Crystal  Symmetry  System  Method  Remark  Result
GaN  -  Br_N  HSE06  further charges may be stable  trap level Et − Ev (+2/+1) 3.09 eV; trap depth Ec − Et (+2/+1) 0.11 eV; donor ionization energy (+1/0) 0.03 eV
MgZnSeS  P3m1  Al on Zn's site  r2SCAN with HSE06 band edges  -  trap level Et − Ev (+1/0) 2.81 eV; donor ionization energy (+1/0) 0.04 eV
Al4SbAs3  P-43m  V_Sb  r2SCAN+rVV10 with HSE06 band edges  further charges may be stable  trap level Et − Ev (+1/-1) 0.94 eV; trap depth Ec − Et (+1/-1) 0.42 eV
AgBS2  R3c  Si_B  r2SCAN with HSE06 band edges  -  trap level Et − Ev (+1/-1) 1.09 eV; trap depth Ec − Et (+1/-1) 1.94 eV
BaWTeO5F2  P21/c  V_Te  r2SCAN with HSE06 band edges  further charges may be stable  trap level Et − Ev (+2/0) 1.10 eV; trap depth Ec − Et (+2/0) 3.43 eV; trap level Et − Ev (0/-2) 1.59 eV; trap depth Ec − Et (0/-2) 2.94 eV; trap level Et − Ev (-2/-3) 2.74 eV; trap depth Ec − Et (-2/-3) 1.80 eV
chalcopyrite MgSiP2  I-42d  Si on P's site  r2SCAN with HSE06 band edges  -  trap level Et − Ev (+1/0) 0.51 eV; donor ionization energy (+1/0) 1.49 eV; acceptor ionization energy (0/-1) 1.24 eV; trap depth Ec − Et (0/-1) 0.76 eV
InBr3  R-3  Mg_In  r2SCAN+rVV10 with HSE06 band edges  further charges may be stable  acceptor ionization energy (0/-1) 1.43 eV; trap depth Ec − Et (0/-1) 2.38 eV
Ba10Bi7Sb3O30  P-1  V_Sb, atomic position 2i: 0.2, 0.9, 0.7  r2SCAN with HSE06 band edges  further charges may be stable  trap level Et − Ev (+3/+1) 0.06 eV; trap depth Ec − Et (+3/+1) 1.40 eV; trap level Et − Ev (+1/-1) 0.78 eV; trap depth Ec − Et (+1/-1) 0.67 eV; trap level Et − Ev (-1/-3) 0.86 eV; trap depth Ec − Et (-1/-3) 0.60 eV
AgIn2AsS2  I-4m2  As vacancy  r2SCAN+rVV10 with HSE06 band edges  further charges may be stable  trap level Et − Ev (+1/-1) 0.41 eV; trap depth Ec − Et (+1/-1) 0.39 eV
In2Se3  Imm2  As_Se, 4d position, fractional coordinates 0, 0.35, 0.21  r2SCAN+rVV10 with HSE06 band edges  -  acceptor ionization energy (0/-1) 0.10 eV; trap depth Ec − Et (0/-1) 1.03 eV
monoclinic CaGe2O5  -  Ca_Ge, Wyckoff site 4a, x = 0, y = 0, z = 0  HSE06  -  trap level Et − Ev (+2/-1) 0.79 eV; trap depth Ec − Et (+2/-1) 3.84 eV; trap level Et − Ev (-1/-2) 1.56 eV; trap depth Ec − Et (-1/-2) 3.07 eV
monoclinic HfO2  P21/c  Zr_Hf–F_O pair  r2SCAN  -  trap level Et − Ev (+1/0) 4.38 eV; acceptor ionization energy (0/-1) 4.74 eV
CaF2  Fm-3m  La_Ca  HSE06  the host may rearrange around La_Ca(-1); the host may rearrange around La_Ca(-2); some electrons of La_Ca(-2) may be the host's own; a lower state of La_Ca(-2) may be missing  trap level Et − Ev (-1/-2) 9.35 eV; trap depth Ec − Et (-1/-2) 0.11 eV
Cd4Te3Se  R3m  Te on Cd's site, site 3a at 0 0 0.74  r2SCAN+rVV10 with HSE06 band edges  -  trap level Et − Ev (+2/+1) 0.07 eV; trap depth Ec − Et (+2/+1) 1.12 eV; trap level Et − Ev (+1/0) 0.36 eV; donor ionization energy (+1/0) 0.83 eV; acceptor ionization energy (0/-1) 0.99 eV; trap depth Ec − Et (0/-1) 0.20 eV
Sr2PO3N  Pnma  V_Sr, on the 4c site with fractional coordinates (0.16, 0.25, 0.58)  r2SCAN with HSE06 band edges  -  trap level Et − Ev (-1/-2) 1.58 eV; trap depth Ec − Et (-1/-2) 3.67 eV
ZrO2  Pca21  Zr_i  r2SCAN with HSE06 band edges  further charges may be stable  trap level Et − Ev (+4/+3) 3.29 eV; trap depth Ec − Et (+4/+3) 2.20 eV; trap level Et − Ev (+3/+1) 3.52 eV; trap depth Ec − Et (+3/+1) 1.97 eV; trap level Et − Ev (+1/0) 3.89 eV; donor ionization energy (+1/0) 1.61 eV
stannite-type Cu2HgSiTe4  -  V_Si  HSE06  -  trap level Et − Ev (-2/-3) 0.83 eV
BaSi7N10  Pc  P_Si, Wyckoff site 2a, x = 0.42, y = 0.03, z = 0.34  HSE06  -  trap level Et − Ev (+1/-1) 3.78 eV; trap depth Ec − Et (+1/-1) 1.49 eV
PbUO2(SeO3)2  Pmc21  vanadium dopant on a U site  HSE06  -  trap level Et − Ev (+1/-1) 0.77 eV; trap depth Ec − Et (+1/-1) 2.78 eV
Hf2(CN2)N2  P-3m1  V_Hf  r2SCAN with HSE06 band edges  -  trap level Et − Ev (-3/-4) 1.71 eV; trap depth Ec − Et (-3/-4) 1.83 eV
ZnAlON  Pmc21  V_N  r2SCAN with HSE06 band edges  further charges may be stable  trap level Et − Ev (+3/+1) 0.60 eV; trap depth Ec − Et (+3/+1) 2.84 eV; trap level Et − Ev (+1/0) 3.34 eV; donor ionization energy (+1/0) 0.10 eV
KHfS2F  P21/m  V_K  r2SCAN with HSE06 band edges  further charges may be stable  acceptor ionization energy (0/-1) 0.70 eV; trap depth Ec − Et (0/-1) 2.04 eV
Cu2MgSiTe4  I-42m  P on Si's site  r2SCAN+rVV10 with HSE06 band edges  -  trap level Et − Ev (+1/0) 0.66 eV; donor ionization energy (+1/0) 0.90 eV; acceptor ionization energy (0/-1) 1.11 eV; trap depth Ec − Et (0/-1) 0.45 eV
beta-Ga2O3  -  Si_Ga–Be_Ga pair  HSE06  -  trap level Et − Ev (+1/0) 0.82 eV; donor ionization energy (+1/0) 3.36 eV